Crystal, Symmetry, Functional, Result
TaSe3, P21/m, rev-vdW-DF2, unit cell volume 171.0 Å³; number of formula units Z 2
In4GaP4As, "R3m, No. 160", SOGGA11, "unit cell volume (hexagonal axes, 30 atoms) 768.4 Å³"
TiSnTaSe6, P3m1, BEEF-vdW, unit cell volume (Z = 1) 232.3 Å³
LaPdPtSi, "P4/nmm, No. 129", r2SCAN, unit cell volume 164.1 Å³; number of formula units Z 2; volume per atom 20.51 Å³
CaFePdGe2, "I-4m2, No. 119", r2SCAN, unit cell volume (Z = 2) 181.8 Å³
Hf6AlSiC4, "P-6m2, No. 187", PBE, unit cell volume 180.4 Å³; number of formula units Z 1; volume per atom 15.03 Å³
Li2Pt3P, "P4132, No. 213", r2SCAN, unit cell volume (24 atoms) 360.7 Å³; volume per atom 15.03 Å³
In2GaAlAs4, "Cm, No. 8", MACE-MPA-0+D3(BJ) (machine-learned potential), unit cell volume 409.5 Å³; number of atoms in the cell 16
Sr2Ir4CuSb3, P-4m2, SevenNet-l3i5 (machine-learned potential), unit cell volume (10 atoms) 212.2 Å³; volume per atom 21.22 Å³
MgPd2Cu, "Fm-3m, No. 225", HSE06, unit cell volume (Z = 4) 231.1 Å³
Y3InP3N, "P4/mmm, No. 123", r2SCAN, unit cell volume 166.6 Å³; number of atoms in the cell 8
HgZn4Te5, "I-4m2, No. 119", PET-MAD-S 1.6+D3(BJ) (machine-learned potential), unit cell volume 585.0 Å³; number of formula units Z 2